compound & system & theory & remark & trapping energy [eV] \\
\hline
zinc-blende AlAs & hole self-trapping & r2SCAN & no self-trapped carrier was found & 0.00 \\